{"compound": "C6H12FeN8O8", "space_group": "P-1", "method": "r²SCAN+rVV10 and r²SCAN", "hole Frohlich coupling": 2.95, "hole polaron binding [meV]": 179}